Simulation summary

[r²SCAN] melt-quenched amorphous silicon strontium titanium boron oxide (Si0.52Sr0.31Ti0.11B0.06O1.66) (remark: a learned potential made the glass): static dielectric constant = 8.070
[r²SCAN] amorphous Sn43In31Ga14Zn12 oxide (remark: a learned potential made the glass): static dielectric constant = 14.786
[r²SCAN] melt-quenched amorphous hafnium strontium tantalum titanium oxide (Hf0.45Sr0.22Ta0.22Ti0.11O1.89) (remark: a learned potential made the glass): static dielectric constant = 17.788
[r²SCAN] amorphous Si56N44 at 2.440 g/cm³ (remark: a learned potential made the glass): static dielectric constant = 10.397
[r²SCAN] amorphous Ta94Te6 oxide (remark: a learned potential made the glass): static dielectric constant = 19.629
[r²SCAN] melt-quenched amorphous Si-Y-O (cation ratio Si:Y = 86:14) (remark: a learned potential made the glass): static dielectric constant = 5.526
[r²SCAN] melt-quenched amorphous hafnium aluminum oxide (Hf0.75Al0.25O1.875) (remark: a learned potential made the glass): static dielectric constant = 15.523
[r²SCAN] melt-quenched amorphous Se-As (19 at.% As, balance Se) (remark: a learned potential made the glass): static dielectric constant = 10.608
[r²SCAN] amorphous Hf52Al48 oxynitride with 20% N (remark: a learned potential made the glass): static dielectric constant = 15.261